{"formula": "triclinic Cu3Fe4V6O24 (copper iron vanadium oxide)", "sg": "P1", "xc": "r2SCAN+U", "energy above hull [meV/atom]": 0.0, "density [g/cm³]": 3.99, "expt.": "Cu3Fe4V6O24 (lyonsite, Pnma): density 4.215 g/cm³ (single crystal, calculated from X-ray cell)"}